{"formula": "ZrO2 (zirconia)", "sg": "#29", "case": "C-for-O substitution, site at 0.13 0.43 0.36, multiplicity 4, Wyckoff letter a", "xc": "DD-RSH-CAM", "remark": "further charges may be stable", "photoluminescence linewidth at 300 K for recombination of a conduction-band electron with the defect in charge state +4 [eV]": 0.88}
{"formula": "K3Tl3HgBr8", "sg": "R-3m", "xc": "HSE", "calculated bandgap energy [eV]": 3.0}
{"formula": "Fe4Rh2Ir3", "sg": "#12", "xc": "r²SCAN", "incompressibility [GPa]": 241}
{"formula": "Rb2Se2O7", "sg": "#1", "xc": "AFQMC on cohesion (against r²SCAN)", "auxiliary-field quantum Monte Carlo correction to the cohesive energy [eV atom⁻¹]": 0.01}
{"formula": "NaFe3Al6Si6O21(BO3)3F", "sg": "#160", "xc": "r²SCAN+U", "pressure coefficient of the band gap dE_g/dP [meV/GPa]": 9.1, "calculated dE_g/d ln V [eV]": -1.10, "calculated dE_g^dir/d ln V [eV]": -1.27, "log-log slope of magnetic moment versus volume": 0.03, "inverse volume compressibility [GPa]": 122}
{"formula": "hexagonal boron nitride", "case": "holes", "xc": "r²SCAN + spin-orbit coupling", "thermoelectric power (TEP) at 600 K with doping of 1e+18 per cubic centimetre [μV K⁻¹]": 769, "thermoelectric power (TEP) at 600 K with doping of 1e+19 per cubic centimetre [μV K⁻¹]": 571, "thermoelectric power (TEP) at 600 K with doping of 1e+20 per cubic centimetre [μV K⁻¹]": 372, "thermoelectric power (TEP) at 600 K with doping of 1e+21 per cubic centimetre [μV K⁻¹]": 174}
{"formula": "Sm3ReO8", "sg": "#14", "xc": "r²SCAN", "formation energy from the elements [eV atom⁻¹]": -3.1}
{"formula": "Na3LaNd2S6", "sg": "#12", "xc": "r²SCAN+rVV10", "mean Bader effective charge QB of Na [e]": 0.87, "mean Bader effective charge QB of La [e]": 1.90, "mean Bader effective charge QB of Nd [e]": 1.95, "mean Bader effective charge QB of S [e]": -1.40}
{"formula": "Sr3In2P4", "sg": "#58", "xc": "r²SCAN + spin-orbit coupling", "remark": "The undoped crystal's own electrons and holes change the coefficient by 10 μV/K or more up to 10¹⁸ per cm³ at 900 K, and the second set's often at heavier doping and lower temperature too. Those values hang on the gap, and on giving electrons and holes the same relaxation time. r2SCAN usually makes a gap too narrow. HSE06 gives these bands a gap of 1.33 eV", "undoped electrical conductivity over relaxation time along the a axis at 600 K [×10¹⁸ per Ω m s]": 0.00012, "undoped electrical conductivity over relaxation time along the a axis at 900 K [×10¹⁸ per Ω m s]": 0.0058, "intrinsic b-axis conductivity per unit relaxation time (σb/τ) at T = 600 K [×10¹⁸ per Ω m s]": 0.00011, "intrinsic b-axis conductivity per unit relaxation time (σb/τ) at T = 900 K [×10¹⁸ per Ω m s]": 0.0046, "intrinsic σ/τ along c at 600 K [×10¹⁸ per Ω m s]": 0.00038, "intrinsic σ/τ along c at 900 K [×10¹⁸ per Ω m s]": 0.023}
{"formula": "ScMgRh2", "sg": "#123", "xc": "r²SCAN", "width of the hyperbolic region [eV]": 0.00, "interband ε2 averaged over 800–2500 nm": 29}
{"formula": "Pd4NiCu3", "sg": "P4/mmm", "xc": "GGA-PBEsol", "calculated bandgap energy [eV]": 0.0}
{"formula": "TiBi", "sg": "#129", "case": "(001) facet", "xc": "rev-vdW-DF2", "workfunction [eV]": 4.5}
{"formula": "Pa3B2C4", "sg": "#71", "xc": "r²SCAN", "ρλ along the worst axis [×10⁻¹⁶ Ω m²]": 40.3}
{"formula": "Ca2Zn2Ge", "sg": "C2/m", "xc": "r²SCAN", "C44 [GPa]": 42.6, "C55 [GPa]": 31.8, "C66 [GPa]": 33.3, "C15 [GPa]": 4.0, "C25 [GPa]": 1.7, "C35 [GPa]": 6.5}
{"formula": "Mg4TaN4", "sg": "C2/m", "xc": "r²SCAN", "formation energy from the elements [eV atom⁻¹]": -1.0}
{"formula": "I-42d SiO2(101) on R-3m YOF(0001)", "xc": "r²SCAN+rVV10", "separation work [J/m^2]": 0.38, "closest atomic contact across the interface [Å]": 1.63, "interface dipole Δ [eV]": 1.40}
{"formula": "Be4NiO5", "sg": "#31", "xc": "r²SCAN", "incompressibility [GPa]": 216}
{"formula": "Ta3WB4", "sg": "#38", "xc": "r²SCAN", "CIE 1976 lightness": 79, "CIELAB a* (+ red, − green)": -1, "b*": 8, "chroma C*": 8}
{"formula": "CaV2O6 (calcium metavanadate)", "sg": "#12", "xc": "r²SCAN", "volumetric mass density [g/cm³]": 3.10, "formation energy with respect to competing phases [meV/atom]": -12, "crystal binding energy relative to isolated atoms [eV atom⁻¹]": 5.98}
{"formula": "LaNpO4(OH)2", "sg": "#2", "xc": "r²SCAN", "per-atom electron population of the occupied Np(5f) states": 3.5, "DOS-weighted average of E − E_VBM over occupied Np 5f states [eV]": -1.97, "per-atom electron population of the occupied O(2p) states": 4.6, "DOS-weighted average of E − E_VBM over occupied O 2p states [eV]": -2.21, "per-atom electron population of the occupied H(1s) states": 0.3, "DOS-weighted average of E − E_VBM over occupied H 1s states [eV]": -5.22}
{"formula": "Cu3Pt3Te8", "sg": "#166", "xc": "r²SCAN+rVV10", "mean Bader effective charge QB of Cu [e]": 0.21, "mean Bader effective charge QB of Pt [e]": -0.38, "mean Bader effective charge QB of Te [e]": 0.06}
{"formula": "BaCdAl2Si", "sg": "#44", "xc": "PET-MAD-S 1.6 (machine-learned potential)", "formation energy from the elements [eV atom⁻¹]": -0.3}
{"formula": "Pd", "sg": "Fm-3m", "xc": "HISS", "near-Fermi-level density of states (DOS, window half-width ≈ 0.2 eV) [states/eV per atom]": 1.371, "⟨vF⟩ [10⁵ m/s]": 3.920}
{"formula": "α-PbO2-type germanium dioxide", "sg": "#60", "case": "(021) facet, O termination above O and Ge, from the bulk band edges", "xc": "HSE", "E_vac − E_VBM [eV]": 9.6}
{"formula": "Mn5Al", "sg": "#12", "xc": "r²SCAN", "C46 [GPa]": 19.2}
{"formula": "Ba2MgPd4Ga3", "sg": "P-4m2", "xc": "r²SCAN", "DOS at the Fermi level [per eV per atom]": 0.50}
{"formula": "PbBi4Te7", "sg": "#164", "xc": "r²SCAN+rVV10", "electron band mass [mₑ]": 0.26, "expt.": "electron mass = 0.29 m_e (strongly degenerate n-type, plasma edge reflectivity)"}
{"formula": "Sr3Bi2O", "sg": "#63", "case": "(110) facet, 3.8 Å thick layer", "xc": "HSE", "remark": "doubtful: it includes the strain energy of another functional's geometry", "surface energy σ [J/m^2]": 0.6}
{"formula": "HfZr2Ti2N5", "sg": "#71", "case": "neutral antisite Ti on the Zr sublattice, 50-site supercell", "xc": "HSE", "near-Fermi-level density of states (DOS, window half-width ≈ 0.4 eV) [states/eV per atom]": 0.337}
{"formula": "YLF (YLF)", "case": "r2SCAN-optimized structure", "xc": "G0W0 from HSE06", "calculated bandgap energy [eV]": 13.1, "expt.": "optical gap = 10.7 eV (single crystal, reflection spectra)"}
{"formula": "Pd9InAl2", "sg": "#123", "xc": "r²SCAN", "average QTAIM atomic volume of Pd [Å³]": 16.8, "average QTAIM atomic volume of In [Å³]": 14.6, "average QTAIM atomic volume of Al [Å³]": 7.2}
{"formula": "CsClF2", "sg": "#58", "xc": "r²SCAN", "convex hull distance ΔE_hull [meV/atom]": 17, "crystal binding energy relative to isolated atoms [eV atom⁻¹]": 2.77, "volumetric mass density [g/cm³]": 3.25}